DFT results

DFT-r2SCAN run on holmium aluminum germanide Ho₂AlGe₂ (P4/mbm, no. 127) finished: volume per atom = 20.6 Å^3/atom
r²SCAN+rVV10 run on UO₂(SeO₄) (uranyl selenate) (P2₁/c, no. 14), (001) slab finished: surface ionization energy (IE) calculated with a semilocal XC functional = 8.75 eV, surface electron affinity χ from a semilocal functional = 6.03 eV
r²SCAN+rVV10 run on ThOTe (thorium oxytelluride) (P4/nmm, no. 129), spin-unpolarized finished: compression modulus = 86 GPa
r²SCAN+rVV10 run on SrS4O13 (P1) finished: ε(0) = 5.6